[r²SCAN] cubic Bi4Si3O12 (I-43d): bulk over shear modulus = 1.17, longitudinal sound speed = 4.55 km/s, transverse sound speed = 2.87 km/s, mean sound speed = 3.16 km/s, Debye temperature = 387 K, minimum lattice thermal conductivity = 0.97 W/(m K)
[HSE] orthorhombic AgPd2(PO4)2 (Fddd): theoretical band gap = 0.1 eV
[r²SCAN] trigonal SrScOsO6 (P312): formation energy = -2.3 eV/atom
[r²SCAN] tetragonal MgAg2I4 (I-42m): elastic constant C33 = 18.08 GPa, elastic constant C44 = 8.36 GPa, Poisson's ratio (Hill average) = 0.334, longitudinal speed of sound in a polycrystal = 2.105 km/s, transverse speed of sound in a polycrystal = 1.051 km/s, elastic Debye temperature = 104.4 K
[r2SCAN+rVV10] montroydite (HgO) (Pnma), (011)-oriented surface, outermost layer O, subsurface 2 Hg, from the bulk band edges: surface ionization energy = 6.5 eV
[r²SCAN] tetragonal La5Au2Sn (I4/mcm): states at the Fermi level per eV per atom of its element (La 5d) = 0.96, states at the Fermi level per eV per atom of its element (La 4f) = 0.11, states at the Fermi level per eV per atom of its element (Au 5d) = 0.071, states at the Fermi level per eV per atom of its element (Sn 5s) = 0.034, states at the Fermi level per eV per atom of its element (Sn 5p) = 0.26
[r²SCAN] monoclinic FeGa2Ti6O6 (C2/m): shear modulus = 87 GPa, Young's modulus = 223 GPa
[r²SCAN] SnO2 (I4/m): mean electron effective mass = 0.32 m_e; vs experiment: SnO2 (P42/mnm): electron mass = 0.3 m_e (density-of-states)
[r2SCAN+rVV10] orthorhombic RbBeScTe3 (Cmcm): mean electron effective mass = 0.67 m_e
[r2SCAN+DMFT at 600 K with a fixed double counting] tetragonal CaNiN (P42/mmc), double counting: fixed, bands: r2scan, kelvin: 600: magnetic ions' share of the states at the poorer edge of the gap by DMFT, taken as 0 if there is no gap or a wide band sets it = 0.00 %
[HSE] amorphous HfAl2O5, electrons trapped by the film itself, mean over sites (remark: this method missed its lab check; a learned potential made the glass): vertical level above valence band (charge -1 to 0) = 3.67 eV, vertical level below conduction band (charge -1 to 0) = 2.06 eV, vertical level above valence band (charge -2 to -1) = 3.56 eV, vertical level below conduction band (charge -2 to -1) = 2.17 eV
[r²SCAN] tetragonal Ba2SrRuO6 (I4/m), at a temperature of 300 K: lattice thermal conductivity = 1.2 W/(m K), isotopically pure lattice thermal conductivity = 1.2 W/(m K), lattice thermal conductivity in 100 nm grains = 1.1 W/(m K), lattice thermal diffusivity = 0.54 mm²/s, isochoric heat capacity = 2.25 MJ/(m³ K), heat capacity weighted anharmonic linewidth percent of frequency = 6.0
[GGA-PBEsol] tetragonal SnGeS4 (I-4): theoretical smallest direct gap = 1.971 eV
[HSE] CsMnCl3 (R-3m): electronic permittivity = 2.96, refractive index = 1.72, birefringence = 0.033, reflectance below the gap = 0.070, electronic polarisability = 13.0 Å³ per formula unit; vs experiment: refractive index = 1.7279 (I, at 546.1 nm, along c)
[r2SCAN+U] monoclinic K2FeF6 (C2/m): distance to the next valence band of its spin = 1.13 eV, distance to the valence top of the other spin = 1.03 eV
[PBEsol+DMFT] trigonal TiSeTe (P3m1): largest lasting moment of a d shell in the paramagnet = 0.097 μB, largest instantaneous moment of a d shell = 1.515 μB, mass enhancement of the quasiparticles = 1.153
[HSE06 + SOC] orthorhombic Cs2PbO3 (Cmcm), p-type carriers: Seebeck coefficient at 900 K (doping 1e+18 per cm³) = 744 μV/K, Seebeck coefficient at 900 K (doping 1e+19 per cm³) = 545 μV/K, Seebeck coefficient at 900 K (doping 1e+20 per cm³) = 347 μV/K, Seebeck coefficient at 900 K (doping 1e+21 per cm³) = 149 μV/K
[r2SCAN+U] NaFeO2 (Pna21), at 300 K: lattice thermal conductivity within one 100 nm grain (a) = 4.8 W/(m K), lattice thermal conductivity within one 100 nm grain (b) = 5.7 W/(m K), lattice thermal conductivity within one 100 nm grain (c) = 5.9 W/(m K)
[r²SCAN] monoclinic YPtAg (P21/m): lattice constant a = 4.526 Å, lattice constant b = 5.617 Å, lattice constant c = 5.318 Å, density = 10.63 g/cm³, mean distance to the nearest neighbour = 2.865 Å, mean distance from Y to its 11 nearest neighbours = 3.107 Å
[r²SCAN] hexagonal Ti2FeAl3 (P63/mmc): field gradient Vzz (Ti) = 0.30 ×10²¹ V/m², field gradient's asymmetry (Ti) = 0.62, quadrupole coupling size (Ti) = 1.78 MHz, highest NQR line (Ti) = 0.366 MHz, field gradient Vzz (Fe) = -0.86 ×10²¹ V/m², field gradient's asymmetry (Fe) = 0.88
[r2SCAN+rVV10] monoclinic Rb3Pm2HoTe6 (C2/m) (remark: 4f levels left out): energy above hull = 2 meV/atom, density = 5.42 g/cm³
[r²SCAN] Ti3GaC4 (Pm-3m): bulk modulus = 238 GPa
[r²SCAN] orthorhombic PtNiGeSi (Pmm2), under 2.5 GPa pressure: lowest optical phonon at the zone centre (negative if imaginary) = 126.9 cm⁻¹
[WC] rhombohedral LiBiS2 (R-3m): volume = 28 Å³/atom
[HSE] HfZrO4 (Pc), Ta on Hf's site next to a vacancy of O, an ordered alloy (remark: shallow levels aren't counted): highest stable charge = 3 e
[r²SCAN] hexagonal ZrMnGe (P63mc): shear modulus = 57 GPa, Young's modulus = 146 GPa
[r²SCAN] orthorhombic LaZn5Ga7 (Imm2): theoretical band gap = 0.0 eV
[r²SCAN] orthorhombic BaCu(CO3)F2 (Pbcm): quadrupole coupling size (Cu) = 81.6 MHz, highest NQR line (Cu) = 40.9 MHz, field gradient Vzz (C) = 3.01 ×10²¹ V/m², field gradient's asymmetry (C) = 0.23, field gradient Vzz (F) = 7.86 ×10²¹ V/m², field gradient's asymmetry (F) = 0.24
[r2SCAN with HSE06 band edges] cristobalite-type BPO4 (I-4), B vacancy, in the growth that favours it most (remark: further charges may be stable): formation energy with Fermi level at valence band top (charge +1) = 3.49 eV, formation energy with Fermi level at valence band top (charge 0) = 5.77 eV, formation energy with Fermi level at valence band top (charge -2) = 12.19 eV, formation energy with Fermi level at valence band top (charge -3) = 17.95 eV
[r2SCAN + SOC] monoclinic C10H8N12O2Zn2 (C2/c): valence spin splitting = 0.00 meV, valence spin splitting coefficient α = 0.00 eV Å, conduction spin splitting = 0.00 meV, conduction spin splitting coefficient α = 0.00 eV Å
[r²SCAN] Fe6RhIr3 (P21/m): site moments (Rh) = 1.11 μB
[r²SCAN] WSi2/Si(001) Schottky junction, with As segregated at the interface: interface energy = 1.63 J/m²